Calculations on Cs5PtSb2 (R-3m) with r2SCAN+rVV10 yield an energy above the ground-state hull of 15 meV atom⁻¹, an E_coh of 2.48 eV atom⁻¹, a total DOS at the Fermi energy of 0.56 per eV per atom, an unenhanced Sommerfeld coefficient γ of 10.56 mJ/(mol K²), a D_calc of 5.36 g/cc and a ΔH_f (incl. SOC) of -0.532 eV atom⁻¹.

Calculations on ζ-diiron carbide (Fe2C) with r²SCAN yield an energy above the ground-state hull of 197 meV atom⁻¹, an E_coh of 5.45 eV atom⁻¹, a total DOS at the Fermi energy of 0.60 per eV per atom, an unenhanced Sommerfeld coefficient γ of 4.20 mJ/(mol K²) and a D_calc of 7.22 g/cc. When Fe2C (phase not stated) is measured, the density is 7.185 g/cm³ (X-ray).

Calculations on Sr2Ni2AsP (P-6m2) with r²SCAN yield an energy above the ground-state hull of 68 meV atom⁻¹, an E_coh of 4.10 eV atom⁻¹, a total DOS at the Fermi energy of 0.69 per eV per atom, an unenhanced Sommerfeld coefficient γ of 9.72 mJ/(mol K²) and a D_calc of 5.33 g/cc.

With PBEsol+DMFT, we obtain for Mo2SnC (P-6m2) an electronic specific heat coefficient of 7.820 mJ/(mol K²).

With GGA-PBEsol, we obtain for MgAg2SnS4 (I-4) a lowest zone-centre optic mode frequency (negative when imaginary) of 31.11 cm⁻¹, an isotropically averaged linear thermal expansion coefficient (TEC) at room temperature of 3.031 10⁻⁶/K, a macroscopic Grüneisen parameter at room temperature of 0.338, an isobaric heat capacity C_p at room temperature of 182.88 J/(mol K) and an entropy at 298.15 K of 282.72 J/(mol K).

With r²SCAN, we obtain for La2Rh3IrSn4 (P-4m2) an energy above the ground-state hull of 11 meV atom⁻¹, an E_coh of 5.21 eV atom⁻¹, a total DOS at the Fermi energy of 0.63 per eV per atom, an unenhanced Sommerfeld coefficient γ of 14.8 mJ/(mol K²), a D_calc of 9.54 g/cc and a ΔH_f (incl. SOC) of -0.772 eV atom⁻¹.

Calculations on VRh4Zn2Sn (P4/mmm) with r²SCAN yield an energy above the ground-state hull of 28 meV atom⁻¹, an E_coh of 4.58 eV atom⁻¹, a total DOS at the Fermi energy of 0.27 per eV per atom, an unenhanced Sommerfeld coefficient γ of 5.04 mJ/(mol K²), a D_calc of 10.39 g/cc and a ΔH_f (incl. SOC) of -0.493 eV atom⁻¹.

Calculations on La6AuIn2 (P-62m) with r²SCAN yield an energy above the ground-state hull of 31 meV atom⁻¹, an E_coh of 4.04 eV atom⁻¹, a total DOS at the Fermi energy of 1.01 per eV per atom, an unenhanced Sommerfeld coefficient γ of 21.51 mJ/(mol K²), a D_calc of 7.10 g/cc and a ΔH_f (incl. SOC) of -0.521 eV atom⁻¹.

With r²SCAN, we obtain for Sc2MgIn5 (Amm2) an energy above the ground-state hull of 79 meV atom⁻¹, an E_coh of 3.07 eV atom⁻¹, a total DOS at the Fermi energy of 0.44 per eV per atom, an unenhanced Sommerfeld coefficient γ of 8.24 mJ/(mol K²) and a D_calc of 6.36 g/cc.

Calculations on GaAl2N3 (Cm) with r2SCAN, harmonic yield an upper edge divided by lower edge of the lowest-frequency gap in the r2SCAN phonon spectrum (set to 1 without a gap) of 1.05, a phonon zero-point energy computed with the r2SCAN functional of 91.8 meV atom⁻¹ and a vibrational contribution to the entropy at 298 K using the r²SCAN functional of 71.4 J/(mol K).

Calculations on ordered Pd2Si0.5Ge0.5 (Imma) with PBEsol+DMFT yield an electronic specific heat coefficient of 0.990 mJ/(mol K²).

Calculations on CaCuRhO4 (Imma) with r²SCAN yield an energy above the ground-state hull of 106 meV atom⁻¹, an E_coh of 4.74 eV atom⁻¹, a total DOS at the Fermi energy of 0.34 per eV per atom, an unenhanced Sommerfeld coefficient γ of 5.67 mJ/(mol K²) and a D_calc of 5.26 g/cc.

Calculations on IrMn2Al3 (P4/mmm) with PBEsol+DMFT yield an electronic specific heat coefficient of 72.00 mJ/(mol K²).

Calculations on CrAsTe (Pca2_1) with r²SCAN yield a heat capacity C_v at 50 K of 20.7 J/(mol K), a heat capacity C_v at 100 K of 47.1 J/(mol K), a heat capacity C_v at 200 K of 65.7 J/(mol K), a heat capacity C_v at 298 K of 70.5 J/(mol K), a heat capacity C_v at 600 K of 73.8 J/(mol K) and a heat capacity C_v at 1000 K of 74.4 J/(mol K).

Calculations on AgAu14Ga (Amm2) with r²SCAN yield an energy above the ground-state hull of 25 meV atom⁻¹, an E_coh of 3.37 eV atom⁻¹, a total DOS at the Fermi energy of 0.31 per eV per atom, an unenhanced Sommerfeld coefficient γ of 11.8 mJ/(mol K²), a D_calc of 17.48 g/cc and a ΔH_f (incl. SOC) of -0.020 eV atom⁻¹.

Calculations on BaRu2Ge2 (Fddd) (ε_biax = +3% in the (010) plane, all other strains zero) with PBEsol+DMFT yield an electronic specific heat coefficient of 4.130 mJ/(mol K²).

Calculations on KLi3PbO4 (P-1) with r2SCAN, quasi-harmonic to first order, at constant pressure, with the electrons' part, if any yield a C_p(300 K) from r2SCAN of 181.8 J/(mol K).

Calculations on CaYAu2Ga4 (Amm2) with r²SCAN yield an energy above the ground-state hull of 11 meV atom⁻¹, an E_coh of 3.73 eV atom⁻¹, a total DOS at the Fermi energy of 0.22 per eV per atom, an unenhanced Sommerfeld coefficient γ of 4.08 mJ/(mol K²), a D_calc of 8.67 g/cc and a ΔH_f (incl. SOC) of -0.702 eV atom⁻¹.

With r²SCAN, we obtain for RhCu5 (R32) an energy above the ground-state hull of 29 meV atom⁻¹, an E_coh of 4.12 eV atom⁻¹, a total DOS at the Fermi energy of 0.43 per eV per atom, an unenhanced Sommerfeld coefficient γ of 6.06 mJ/(mol K²) and a D_calc of 9.73 g/cc.

Calculations on C40 TaSi2 (P6422) with r²SCAN yield a gravimetric heat capacity (T = 300 K) of 0.280 J/(g K) and an electronic contribution to the heat capacity of 0.6 J/(mol K).

With r²SCAN, we obtain for SrAg5Sn7 (Imm2) an energy above the ground-state hull of 128 meV atom⁻¹, an E_coh of 3.02 eV atom⁻¹, a total DOS at the Fermi energy of 0.36 per eV per atom, an unenhanced Sommerfeld coefficient γ of 10.9 mJ/(mol K²), a D_calc of 7.77 g/cc and a ΔH_f (incl. SOC) of -0.016 eV atom⁻¹.

Calculations on amorphous W51Hf39Ni10 with r²SCAN (remark: a learned potential made the glass; some cells are partly ordered) yield a D(E_F) of 0.79 per eV per atom and a Sommerfeld constant from the bare density of states of 2.3 ×10⁻⁴ k_B/K per atom.

With a learned potential, harmonic, on a structure that the potential relaxed and DFT didn't, we obtain for CrHf3N5 (Cmcm) an edge ratio ν_high/ν_low of the lowest-lying vibrational band gap predicted by an ML potential (1 for a gapless spectrum) of 1.1, a ZPE (MLIP) of 70.8 meV atom⁻¹ and a S_vib (298 K, MLIP) of 166.5 J/(mol K).

With r²SCAN, we obtain for Y2Ru3Si (R-3m) an energy above the ground-state hull of 58 meV atom⁻¹, an E_coh of 5.84 eV atom⁻¹, a total DOS at the Fermi energy of 0.81 per eV per atom, an unenhanced Sommerfeld coefficient γ of 11.40 mJ/(mol K²) and a D_calc of 8.14 g/cc.

Calculations on LaCu2In3 (P6/mmm) with r²SCAN yield an energy above the ground-state hull of 81 meV atom⁻¹, an E_coh of 3.48 eV atom⁻¹, a total DOS at the Fermi energy of 0.34 per eV per atom, an unenhanced Sommerfeld coefficient γ of 4.74 mJ/(mol K²) and a D_calc of 7.89 g/cc.

With r²SCAN, we obtain for Ti4Al3 (P6/mmm) an energy above the ground-state hull of 5 meV atom⁻¹, an E_coh of 4.61 eV atom⁻¹, a total DOS at the Fermi energy of 0.51 per eV per atom, an unenhanced Sommerfeld coefficient γ of 8.40 mJ/(mol K²) and a D_calc of 4.00 g/cc.

Calculations on CoPt2Ni (P-1) with PBEsol+DMFT yield an electronic specific heat coefficient of 94.84 mJ/(mol K²).

With r²SCAN, we obtain for Sr2CaPt2 (Immm) an energy above the ground-state hull of 53 meV atom⁻¹, an E_coh of 4.20 eV atom⁻¹, a total DOS at the Fermi energy of 0.37 per eV per atom, an unenhanced Sommerfeld coefficient γ of 4.35 mJ/(mol K²), a D_calc of 7.23 g/cc and a ΔH_f (incl. SOC) of -0.748 eV atom⁻¹.

Calculations on V2B3 (Cmcm) with r²SCAN yield a Cp at room temperature of 80.0 J/(mol K), a gravimetric heat capacity (T = 300 K) of 0.596 J/(g K) and an electronic contribution to the heat capacity of 1.5 J/(mol K). Measurements on it find a heat capacity of 83 J/(mol K) (298 K).

With r²SCAN, we obtain for Ta5Nb4Au (P4/mmm) an energy above the ground-state hull of 48 meV atom⁻¹, an E_coh of 6.91 eV atom⁻¹, a total DOS at the Fermi energy of 0.99 per eV per atom, an unenhanced Sommerfeld coefficient γ of 23.4 mJ/(mol K²), a D_calc of 13.63 g/cc and a ΔH_f (incl. SOC) of -0.031 eV atom⁻¹.

Calculations on CoMn3O8 (P6_3mc) with r2SCAN+U yield a heat capacity C_v at 50 K of 11 J/(mol K), a heat capacity C_v at 100 K of 49 J/(mol K), a heat capacity C_v at 200 K of 143 J/(mol K), a heat capacity C_v at 298 K of 204 J/(mol K), a heat capacity C_v at 600 K of 270 J/(mol K) and a heat capacity C_v at 1000 K of 288 J/(mol K).

Calculations on ScZr3N4 (Pm-3m) with r2SCAN, quasi-harmonic to first order, at constant pressure, with the electrons' part, if any yield a C_p(300 K) from r2SCAN of 160.8 J/(mol K).